Computed values

We ran r2SCAN meta-GGA on KRbS4Sc2 (space group P-6m2, #187) and found that its mean atomic volume is 23.7 Å^3/atom.
When SbScZr2 (space group Cmcm, #63) is calculated with r2SCAN meta-GGA, the DOS at EF is 0.89 per eV per atom.
When SnTe4Y5 (space group I4/m, #87) is calculated with r2SCAN+rVV10, the interband ε2 averaged over 800–2500 nm is 3.0.
When HfMnTe4 (space group P2/m, #10) is calculated with r2SCAN+rVV10, the average net Bader charge per Mn atom is 0.89 e, the average net Bader charge per Hf atom is 1.80 e and the average net Bader charge per Te atom is -0.67 e.
When YBiFe2O6 (space group R3) is calculated with r2SCAN meta-GGA, the magnetic ordering (Curie) temperature is 662 K, the mean-field transition temperature TMF is 906 K, the asymptotic Curie temperature is -856 K and the magnon bandwidth W is 103 meV.
We ran optB86b-vdW on Sr2Zn4Ga3Sn (space group P-4m2) and found that its density of states within about 0.2 eV of the Fermi energy is 0.356 states/eV per atom.
When stillwellite-type AsBBaO5 is calculated with diffusion Monte Carlo on cohesion (with LDA's fixed nodes), the DMC atomization energy per atom is 5.54 eV atom⁻¹.
We ran r2SCAN meta-GGA on TaCoRuIn (space group F-43m) and found that its average Bader volume per Ta atom is 14.2 Å³, its average Bader volume per Co atom is 13.3 Å³, its average Bader volume per Ru atom is 18.6 Å³ and its average Bader volume per In atom is 15.1 Å³.